Formula, Symmetry, Method, Remark, net magnetization [μB per atom]
tetragonal Ti-Fe-Ir compound Ti4FeIr, "P4/mmm, tetragonal", DFT-r2SCAN, -, 0.04
cubic LiAuGe2Cl6, "Pa-3, cubic", DFT-r2SCAN, -, 0.00
rhombohedral Mg2Mn3O8 (magnesium manganese oxide), "R-3m, rhombohedral", DFT-HSE06, the magnetic order is undecided, 0.00
orthorhombic V2OCl4, "Pnna, orthorhombic", r2SCAN+U+rVV10, -, 0.00